Simulation summary

When TiMo4Cr3N8 (P3m1, no. 156) is calculated with DFT-PBEsol, the unit cell volume is 145.2 Å³, the number of atoms in the cell is 16 and the volume per atom is 9.075 Å³.